First-principles data

When AuCuIn2Bi4 (space group P3m1) is calculated with DFT-PBEsol, the cell volume V is 214.2 Å³ and the number of atoms in the cell is 8.
We ran BLYP on Rb3BrI2 (space group P-3m1) and found that its cell volume V is 309.6 Å³ and its number of formula units Z is 1.
We ran r²SCAN+rVV10 on C18H4F4N4S4 (space group P-1) and found that its cell volume V (34 atoms) is 401.1 Å³.
We ran DFT-PBEsol on Hf5C4Se (space group R-3m) and found that its cell volume V (hexagonal axes, 30 atoms) is 408.0 Å³.